Computed values

Compound, Space group, Method, Result
V3Mo(PO4)6, "P1, No. 1", r²SCAN+U, ⟨q_Bader⟩(V) 2.46 e; ⟨q_Bader⟩(Mo) 2.58 e; ⟨q_Bader⟩(P) 3.91 e; ⟨q_Bader⟩(O) -1.39 e
Nb2PtZn intermetallic, "Pmmm, No. 47", r²SCAN, ⟨q_Bader⟩(Nb) 0.84 e; ⟨q_Bader⟩(Pt) -1.37 e; ⟨q_Bader⟩(Zn) -0.32 e
NiCl6F2, C2/m, r²SCAN+U+rVV10, ⟨q_Bader⟩(Ni) 1.45 e; ⟨q_Bader⟩(Cl) -0.01 e; ⟨q_Bader⟩(F) -0.71 e
Mg2B2O5, P21/c, r²SCAN, ⟨q_Bader⟩(Mg) 1.77 e; ⟨q_Bader⟩(B) 2.42 e; ⟨q_Bader⟩(O) -1.68 e
Pb7Bi4Se13, C2/m, r²SCAN+rVV10, ⟨q_Bader⟩(Pb) 0.95 e; ⟨q_Bader⟩(Bi) 1.14 e; ⟨q_Bader⟩(Se) -0.86 e
perovskite-type CdGeO3, -, r²SCAN, ⟨q_Bader⟩(Cd) 1.37 e; ⟨q_Bader⟩(Ge) 2.54 e; ⟨q_Bader⟩(O) -1.30 e
La3InCrS7, P1, r²SCAN, ⟨q_Bader⟩(La) 1.95 e; ⟨q_Bader⟩(In) 1.32 e; ⟨q_Bader⟩(Cr) 1.19 e; ⟨q_Bader⟩(S) -1.20 e
PdSn4P2 (palladium tin phosphide), "P2/m, No. 10", r²SCAN+rVV10, ⟨q_Bader⟩(Pd) -0.81 e; ⟨q_Bader⟩(Sn) 0.65 e; ⟨q_Bader⟩(P) -0.90 e
V6Au2CN, P4/mmm, r²SCAN, ⟨q_Bader⟩(V) 1.23 e; ⟨q_Bader⟩(Au) -1.74 e; ⟨q_Bader⟩(C) -2.05 e; ⟨q_Bader⟩(N) -1.87 e
MgRhCuIn intermetallic, "Pmmm, No. 47", r²SCAN, ⟨q_Bader⟩(Mg) 1.59 e; ⟨q_Bader⟩(Rh) -1.27 e; ⟨q_Bader⟩(Cu) -0.56 e; ⟨q_Bader⟩(In) 0.24 e
KLiIrBr6, P-31c, r²SCAN+rVV10, ⟨q_Bader⟩(K) 0.85 e; ⟨q_Bader⟩(Li) 0.90 e; ⟨q_Bader⟩(Ir) 0.86 e; ⟨q_Bader⟩(Br) -0.44 e
Fr2Li2SiO4, "P-1, No. 2", r²SCAN, ⟨q_Bader⟩(Fr) 0.84 e; ⟨q_Bader⟩(Li) 0.89 e; ⟨q_Bader⟩(Si) 3.27 e; ⟨q_Bader⟩(O) -1.68 e
ZrVRh6 intermetallic, "P4/mmm, No. 123", r²SCAN, ⟨q_Bader⟩(Zr) 1.75 e; ⟨q_Bader⟩(V) 1.30 e; ⟨q_Bader⟩(Rh) -0.51 e
Zr6GaBi2 intermetallic, "P-62m, No. 189", r²SCAN, ⟨q_Bader⟩(Zr) 0.91 e; ⟨q_Bader⟩(Ga) -1.96 e; ⟨q_Bader⟩(Bi) -1.74 e
SrPdNpSe3, P21/m, r²SCAN+rVV10, ⟨q_Bader⟩(Sr) 1.51 e; ⟨q_Bader⟩(Pd) -0.12 e; ⟨q_Bader⟩(Np) 1.80 e; ⟨q_Bader⟩(Se) -1.06 e
LiSrAlSb2 (lithium strontium aluminum antimonide), "P3m1, No. 156", r²SCAN+rVV10, ⟨q_Bader⟩(Li) 0.86 e; ⟨q_Bader⟩(Sr) 1.41 e; ⟨q_Bader⟩(Al) 1.61 e; ⟨q_Bader⟩(Sb) -1.94 e
Sr3Mg7Ag2 intermetallic, "R-3m, No. 166", r²SCAN, ⟨q_Bader⟩(Sr) 1.22 e; ⟨q_Bader⟩(Mg) 0.28 e; ⟨q_Bader⟩(Ag) -2.81 e
Co3Cu intermetallic, "R-3m, No. 166", r²SCAN, ⟨q_Bader⟩(Co) 0.02 e; ⟨q_Bader⟩(Cu) -0.05 e
S4I2O15, P1, r²SCAN+rVV10, ⟨q_Bader⟩(S) 3.95 e; ⟨q_Bader⟩(I) 1.78 e; ⟨q_Bader⟩(O) -1.29 e
Tl2AgCu2F7, I4/mmm, r²SCAN+U, ⟨q_Bader⟩(Tl) 0.87 e; ⟨q_Bader⟩(Ag) 0.82 e; ⟨q_Bader⟩(Cu) 1.44 e; ⟨q_Bader⟩(F) -0.78 e
Cs2BaBe2F8, R-3m, r²SCAN, ⟨q_Bader⟩(Cs) 0.92 e; ⟨q_Bader⟩(Ba) 1.77 e; ⟨q_Bader⟩(Be) 1.78 e; ⟨q_Bader⟩(F) -0.90 e
Y2MnZnC (yttrium manganese zinc carbide), "P4/mmm, No. 123", r²SCAN, ⟨q_Bader⟩(Y) 1.64 e; ⟨q_Bader⟩(Mn) 0.21 e; ⟨q_Bader⟩(Zn) -1.44 e; ⟨q_Bader⟩(C) -2.04 e
CsMn2PdBr8, P-1, r²SCAN+U+rVV10, ⟨q_Bader⟩(Cs) 0.85 e; ⟨q_Bader⟩(Mn) 1.31 e; ⟨q_Bader⟩(Pd) 0.67 e; ⟨q_Bader⟩(Br) -0.52 e
NiRuRhPt, I-4m2, r²SCAN, ⟨q_Bader⟩(Ni) 0.25 e; ⟨q_Bader⟩(Ru) 0.26 e; ⟨q_Bader⟩(Rh) -0.04 e; ⟨q_Bader⟩(Pt) -0.47 e
Ba2AgPuO6 (barium silver plutonium oxide), "C2/m, No. 12", r²SCAN+U, ⟨q_Bader⟩(Ag) 0.78 e; ⟨q_Bader⟩(Ba) 1.62 e; ⟨q_Bader⟩(Pu) 2.65 e; ⟨q_Bader⟩(O) -1.11 e
RbBiCl14 (rubidium bismuth chloride), "P1, No. 1", r²SCAN+rVV10, ⟨q_Bader⟩(Rb) 0.90 e; ⟨q_Bader⟩(Bi) 1.71 e; ⟨q_Bader⟩(Cl) -0.19 e
VHP2O7, P21, r²SCAN+U, ⟨q_Bader⟩(V) 2.07 e; ⟨q_Bader⟩(H) 0.67 e; ⟨q_Bader⟩(P) 3.89 e; ⟨q_Bader⟩(O) -1.50 e
Ca6Pd5 intermetallic, "Immm, No. 71", r²SCAN, ⟨q_Bader⟩(Ca) 1.31 e; ⟨q_Bader⟩(Pd) -1.57 e
Sc10RuAl3, P63/mmc, r²SCAN, ⟨q_Bader⟩(Sc) 0.98 e; ⟨q_Bader⟩(Ru) -3.52 e; ⟨q_Bader⟩(Al) -2.09 e
YFe12B6 (yttrium iron boride), "R-3m, No. 166", r²SCAN, ⟨q_Bader⟩(Y) 1.77 e; ⟨q_Bader⟩(Fe) 0.24 e; ⟨q_Bader⟩(B) -0.78 e
Fe5NiPt2 intermetallic, "Pbam, No. 55", r²SCAN, ⟨q_Bader⟩(Fe) 0.49 e; ⟨q_Bader⟩(Ni) -0.04 e; ⟨q_Bader⟩(Pt) -1.20 e
CaCuAl3 intermetallic, "I4mm, No. 107", r²SCAN, ⟨q_Bader⟩(Ca) 1.36 e; ⟨q_Bader⟩(Cu) -2.19 e; ⟨q_Bader⟩(Al) 0.27 e